Calculated properties

| compound | space group | case | theory | result |
|---|---|---|---|---|
| PtRuMgSc | F-43m, #216 | - | r2SCAN | interband ε2 (3 eV) 9.8; interband ε2 (5 eV) 10 |
| Ti3Pb2O8 | C2/m, #12 | - | r2SCAN+rVV10 with HSE06 band edges | p type limit above valence band 0.45 eV; n type limit below conduction band 0.55 eV |
| FeCoNiCuSr2N4 | P2, #3 | - | r2SCAN | density 5.63 g/cm³; energy above competing phases 81 meV/atom; cohesive energy 4.43 eV/atom |
| CuPd3Fe2 | P4/mmm, #123 | - | r2SCAN | states at the Fermi level 0.66 per eV per atom |
| C10H11NO4S | P-1, #2 | - | r2SCAN+rVV10 | nearest neighbours (H–O) 1.01 Å; nearest neighbours (C–H) 1.08 Å; nearest neighbours (C–O) 1.23 Å; nearest neighbours (O–N) 1.23 Å; nearest neighbours (C–C) 1.38 Å; nearest neighbours (C–S) 1.77 Å |
| LiTlThS3 | Cmcm | - | r2SCAN+rVV10 | electron effective mass 1.30 m_e |
| wurtzite-derived beryllium silicon nitride(110) surface | - | outermost layer BeN, subsurface BeN and SiN | r2SCAN | filled surface states above valence top 1.59 eV; empty surface states below conduction bottom 2.34 eV; tensile surface stress averaged over directions -2.1 N/m |
| PuAcCs2S4 | P2/m, #10 | - | r2SCAN+rVV10 | electron density of states mass 5.0 m_e; effective density of conduction states at 300 K 2.8e+20 per cm³; distance to the next conduction band of its spin 0.14 eV; distance to the conduction bottom of the other spin 0.64 eV; hole mass 4.7 m_e; hole density of states mass 2.4 m_e |